C$_8$H$_{11}$N$_3$O$_4$Zn [P$\bar{1}$] by r2SCAN+rVV10 → E$_{hull}$ 135 meV/atom, cohesive energy E$_c$ 4.71 eV/atom, density 1.86 g/cc
Fe$_4$DyBaO$_7$ [P1] by r2SCAN+U (remark: 4f levels left out) → E$_{hull}$ 50 meV/atom, density 5.85 g/cc, net non-4f magnetic moment 1 μB per formula unit
PaSr$_2$CsS$_5$ [Immm] by r2SCAN+rVV10 → E$_{hull}$ 59 meV/atom, cohesive energy E$_c$ 5.06 eV/atom, density 4.23 g/cc, DFT+SOC formation energy -2.081 eV/atom
Cs$_2$Te$_2$ [P$\bar{6}$2m] by r2SCAN+rVV10 → E$_{hull}$ 47 meV/atom, cohesive energy E$_c$ 2.70 eV/atom, density 4.13 g/cc, DFT+SOC formation energy -1.053 eV/atom